Calculations on orthorhombic CdMg3O4 [Pmmm] with HSE06 yield a high-frequency relative permittivity of 3.47, an optical index n of 1.86, a birefringence magnitude of 0.041, a sub-gap reflectivity R of 0.091 and an electronic dipole polarizability of 8.97 Å³ per formula unit.

With r²SCAN, we obtain for the (101) facet of monoclinic As2CuGa3Te2 [C2] a γ_surf of 0.47 J/m^2.

With r²SCAN, we obtain for orthorhombic InRhZr [Pnma] an electric field gradient Vzz at Zr of 4.23 ×10²¹ V/m², a ηQ(Zr) of 0.07, a magnitude of the Zr quadrupole coupling constant of 18.0 MHz, a highest zero-field quadrupole resonance frequency of the Zr nuclei of 5.39 MHz, an electric field gradient Vzz at Rh of 12.4 ×10²¹ V/m² and a ηQ(Rh) of 0.36.

With r²SCAN, we obtain for rhombohedral O12Sc6Se [R-3] (T = 300 K) an intragranular κ_lat along the a axis (grain size 100 nm) of 4.2 W/m-K, a phonon thermal conductivity in the b direction inside one 100 nm grain of 4.2 W/m-K and a lattice thermal conductivity κL of an individual 100 nm crystallite along the c axis of 5.4 W/m-K.

Calculations on SrPt5Sb [P-1] with v2-sregTM yield a DOS near EF (about ±0.4 eV) of 0.625 states/eV per atom.

Calculations on orthorhombic Dy2S3 [Pnma] (T = 300 K) with r²SCAN yield a lattice thermal conductivity κL in the a direction of 2.0 W/m-K, a b-axis lattice thermal conductivity of 3.9 W/m-K and a κL,c of 1.7 W/m-K.

Calculations on triclinic BaCu2S3SeTi [P1] with AK13 (remark: doubtful) yield an electron effective mass m* of 1.54 mₑ.

Calculations on monoclinic BeMgSe2 [Cm] with r²SCAN (remark: signs depend on the cell's orientation) yield a SHG coefficient d11 of 3.32 pm/V, a SHG coefficient d13 of -2.63 pm/V, a SHG coefficient d33 of 2.12 pm/V, a SHG coefficient d31 of 1.95 pm/V, a SHG coefficient d32 of -1.75 pm/V and a SHG coefficient d12 of -1.21 pm/V.

Calculations on the (10-11) surface of CaNi4B [P6/mmm] (ending in half a plane of Ca over Ni) with r²SCAN yield a directionally averaged tensile surface stress of 1.5 N/m.

With HSE06+SOC, we obtain for orthorhombic LaS2 [Pnma] a S (undoped, 900 K) of -234 μV K⁻¹.

Calculations on a neutral phosphorus vacancy defect (VP) (site 3 of 4) in trigonal ordered Hf0.25Zr0.75P [P3m1] (32-atom supercell) with PBEsol yield a DOS near EF (about ±0.4 eV) of 0.401 states/eV per atom.

With r²SCAN+rVV10, we obtain for tetragonal ordered Mg0.4Cd0.6Se [I-4m2] a formation energy per atom of -1.01 eV atom⁻¹.

Calculations on KNaCe2Se4 [P2/m] with r²SCAN+rVV10 shifted to the HSE06 gap yield a static index of refraction (electronic only) of 2.11, a high-frequency relative permittivity of 4.44, a RI at 589 nm of 2.18, a long-wavelength birefringence of 0.111, a 589 nm birefringence of 0.131 and a Vd of 21.

With r²SCAN+rVV10, we obtain for Ag(AsF6)2 [P-1] a Δa/a (%) per 1% ΔV/V of 0.51, a percentage b-axis strain at 1% volumetric strain of 0.27 and a Δc/c (%) per 1% ΔV/V of 0.27.

Calculations on Hf2V4Ga3N3 [C2/c] with r²SCAN yield a bulk resistivity times mean free path along the axis where the product is largest of 84.4 ×10⁻¹⁶ Ω m².

With PBEsol+DMFT, we obtain for Ti4CrS4 [I4/m] a largest local d moment surviving at long times in the paramagnet of 0.167 Bohr magnetons, a highest instantaneous on-site magnetic moment of the d electrons of 1.713 Bohr magnetons and a quasiparticle mass enhancement factor m*/mb of 1.213.

Calculations on tetragonal CdKNaTe2 [I-4m2] (lattice parameters set to KNaHgTe2 values) with HSE06 yield an avg. NN distance rNN of 3.142 angstrom and a Cd-site bond length averaged over the 8 nearest neighbours of 3.140 angstrom.

Calculations on trigonal ordered Cd0.125Zn0.875O [P3m1] with MS0 yield an electron effective mass m* of 0.15 mₑ.

Calculations on orthorhombic B4Mo3Pt [Pmmm] (+1.5% axial strain along [100] at fixed cross-section) with PBEsol yield a power reflection coefficient at 589 nm of 58.56 %, a RI at 589 nm of 3.123, an absorption index k at 589 nm of 3.626, a RI at 193 nm of 1.947 and an absorption index k at 193 nm of 2.150.

With r²SCAN, we obtain for BaLaNpO6 [P-31c] a V/N of 18.4 Å³ per atom.

With r²SCAN, we obtain for La5Ag2Au [I4/mcm] a formation energy per atom of -0.32 eV atom⁻¹.

With r²SCAN+rVV10, we obtain for amorphous Si–As–Se (32 at.% Si, 24 at.% As and 44 at.% Se) (remark: a learned potential made the glass) a Born effective charge averaged over As atoms of -0.11 e, a Born effective charge averaged over Se atoms of -1.27 e and a Born effective charge averaged over Si atoms of 1.84 e.

Calculations on HfVMo14 [Cmmm] with AM05 yield a DOS near EF (about ±0.4 eV) of 0.574 states/eV per atom.

Calculations on the scandium self-interstitial (Sc_i) in monoclinic wolframite NbO4Sc with HSE06 yield a zero-phonon line (ZPL) for hole capture at q = +2 of 3.54 eV and a mean phonon energy Eph for capture of a hole by the +2 charge state of 78 meV.

Calculations on cubic AsCu3 [Pm-3n] with PBEsol yield a theoretical density of 8.630 g/cc, an avg. NN distance rNN of 2.407 angstrom, a lattice parameter a of 4.675 angstrom and a Cu-site bond length averaged over the 14 nearest neighbours of 2.717 angstrom. When AsCu3 (domeykite (α), cubic, I-43d) is measured, the density is 7.7 g/cm³.

With r²SCAN+rVV10, we obtain for monoclinic LaSe3Zr [C2/m] an electric field gradient Vzz at La of 2.15 ×10²¹ V/m², a ηQ(La) of 0.97, a magnitude of the La quadrupole coupling constant of 10.7 MHz, a highest zero-field quadrupole resonance frequency of the La nuclei of 2.07 MHz, an electric field gradient Vzz at Zr of -3.99 ×10²¹ V/m² and a ηQ(Zr) of 0.18.

Calculations on the (100) facet of tetragonal ordered In0.5Al0.5Sb [P-4m2] (terminated by AlSb over InSb, from the bulk band edges) with r²SCAN+rVV10 yield a CBM depth below vacuum of 3.90 eV.

Calculations on the (001) facet of orthorhombic Ag4Zr [Immm] (t_film = 21.8 Å) with HSE06 (remark: doubtful: it includes the strain energy of another functional's geometry) yield a γ_surf of 0.79 J/m^2.

Calculations on trigonal BaHfO8P2 [P-3m1] with HSE06 yield a theoretical electronic band gap of 6.26 eV.

With r²SCAN, we obtain for orthorhombic CoGa2Zr [Cmcm] an elastic tensor component C44 of 87.3 GPa, an elastic tensor component C55 of 133 GPa and an elastic tensor component C66 of 57.5 GPa.

Calculations on orthorhombic AgAl2LiSe8Sn2 [Imm2] ([001] axis strained uniaxially by +0.5%) with HSE06 yield a theoretical electronic band gap of 0.82 eV.

Calculations on tetragonal AuIn2Ti3 [P4/mmm] with r²SCAN yield a bulk resistivity times mean free path along the axis where the product is largest of 90.8 ×10⁻¹⁶ Ω m² and a current spin polarization of -4 %.